Simulation summary

Calculations on a (011) slab of zirconium manganese silicide ZrMnSi2 [Pbam, No. 55] with r2SCAN yield an E_surf of 2.14 J/m².
Calculations on chalcopyrite MgGeP2 with AFQMC on the volume (with the RPA's size correction) yield an AFQMC bulk modulus of 74.2 GPa, a V_0 (AFQMC) of 21.84 Å3/atom and a relative AFQMC correction to the equilibrium volume of -1.0 %.
Calculations on melilite-type Ba2CdGe2O7 with r2SCAN yield a principal EFG component V_zz at the Ge site of 8.99 ×10²¹ V/m², a η of the EFG at Ge of 0.87, a modulus of the germanium nuclear quadrupole coupling e²Qq/h of 42.6 MHz and a highest nuclear quadrupole resonance frequency of germanium of 6.64 MHz.
Calculations on Ti4SnSbN2 [P-6m2] with r2SCAN yield a spectral width of the indefinite-permittivity range of 0.00 eV and a mean imaginary part of the interband dielectric function from 800 to 2500 nm of 36.